First-principles data

With r²SCAN+rVV10, we obtain for Be2 La1 (No. 191) a unit cell volume of 59.31 Å³ and a number of formula units Z of 1. Calculations on Se5 Te1 (No. 5) with PBE+D3(BJ) (remark: doubtful: it relaxed to a cell whose proportions differ from the given one's by over 8%) yield a unit-cell volume (Z = 2) of 305.3 Å³. Calculations on Cu2SiTe3 (Cm) with HSE06 hybrid DFT yield a unit cell volume (Z = 2) of 315.7 Å³ and a volume per atom of 26.31 Å³. Calculations on CCl3F3Sn (C2/m) with rVV10 yield a unit-cell volume (Z = 4) of 732.0 Å³. Calculations on Bi1 Ir1 Zr1 (No. 216) with r²SCAN+rVV10 yield a conventional cell volume of 264.8 Å³, a number of atoms in the cell of 12 and a volume per atom of 22.07 Å³. Calculations on Bi2 Ca1 (No. 63) with AM05 yield a cell volume of 359.8 Å³, a number of atoms in the cell of 12 and a volume per atom of 29.98 Å³. With MACE-MPA-0 (machine-learned potential), we obtain for Co1 Mg3 O4 (No. 65) a cell volume V of 156.8 Å³ and a number of atoms in the cell of 16. Calculations on powellite (calcium molybdate) with SCAN yield a volume of the unit cell of 308.4 Å³ and a number of formula units Z of 4. With r²SCAN+rVV10, we obtain for Bi1 Li1 Sc1 (No. 129) a unit cell volume of 154.6 Å³, a number of formula units Z of 2 and a volume per atom of 25.76 Å³. With r2SCAN meta-GGA, we obtain for Mg2Zn2S3Se (R3m) a conventional cell volume (hexagonal axes, 24 atoms) of 525.5 Å³. With r2SCAN meta-GGA, we obtain for F1 K1 Mn1 Mo1 O4 (No. 15) a unit cell volume of 494.4 Å³ and a number of atoms in the cell of 32. Calculations on Mg2 N5 Zr3 (No. 12) with OFR2 yield a volume of the conventional unit cell (20 atoms) of 227.8 Å³ and a volume per atom of 11.39 Å³.